According to r2SCAN meta-GGA, LiTaAl2 (#123) has a unit cell volume of 61.24 Å³, a number of atoms in the cell of 4 and a volume per atom of 15.31 Å³.